First-principles data

Within GGA-PBEsol, Mg$_2$CdAs$_2$O$_8$ (P-1) is found to have a calculated smallest direct gap of 2.737 eV.
Within rVV10, tin sesquioxide (Sn$_2$O$_3$) (R-3) ((0001) in-plane biaxial strain of +2.4%, no out-of-plane cell relaxation) is found to have a calculated smallest direct gap of 2.519 eV.